DFT results

Crystal, Symmetry, Method, Result
hexagonal Ba3Zn5, No. 194, r2SCAN+rVV10, cell volume 431.7 Å³; number of formula units Z 2
orthorhombic Cs2SO4, -, DFT (LDA), cell volume 516.3 Å³; number of formula units Z 4
GeSeS, P21/c, r2SCAN+rVV10, cell volume (48 atoms) 1303 Å³; volume per atom 27.14 Å³
Zr9Pb2Sn2C6, C2/m, DFT (r2SCAN), cell volume 1304 Å³; number of formula units Z 4; volume per atom 17.16 Å³
W7Nb, P-4m2, DFT-PBEsol, cell volume (Z = 1) 129.0 Å³
NiAs-type RhBi, No. 194, DFT-PBEsol, cell volume 82.49 Å³; number of formula units Z 2
YTaGe, P4/nmm, vdW-DF-cx, cell volume (6 atoms) 123.5 Å³
tetragonal Ba8CoTi3Si8O32, No. 75, r2SCAN+U, cell volume (Z = 1) 762.3 Å³; volume per atom 14.66 Å³
KMo2O4F5, C2, HSE06+D3, cell volume (24 atoms) 417.8 Å³; volume per atom 17.41 Å³
hexagonal CaLaSn, No. 194, DFT-PBE, cell volume (6 atoms) 188.6 Å³; volume per atom 31.43 Å³
tetragonal InGa2As3, No. 119, BLYP, cell volume (12 atoms) 330.6 Å³
tetragonal Na2HgS2, No. 139, DFT (r2SCAN), cell volume 257.7 Å³; number of atoms in the cell 10
hexagonal WMoS4, No. 187, r2SCAN+D3(BJ), cell volume 107.6 Å³; number of atoms in the cell 6
orthorhombic Cu2RuO4, No. 44, DFT (r2SCAN), cell volume (28 atoms) 296.5 Å³
CuCdHgGaSe4, C2, PET-OMat-S (machine-learned potential), cell volume 420.0 Å³; number of formula units Z 2; volume per atom 26.25 Å³
Bi2O2Se, I4/mmm, DFT (r2SCAN), cell volume (10 atoms) 186.2 Å³; volume per atom 18.62 Å³